DFT results

## orthorhombic Al2TaTi5 (#55)
DFT-r2SCAN results
calculated electronic band gap Eg with SOC included: 0.00 eV

## HfTi5Ru4 (P4/mmm)
DFT-r2SCAN results
shear modulus of elasticity: 97.9 GPa
Young's modulus: 250 GPa
Poisson's ratio ν: 0.28
crystal density: 8.88 g/cc
B: 186 GPa
universal elastic anisotropy index: 0.27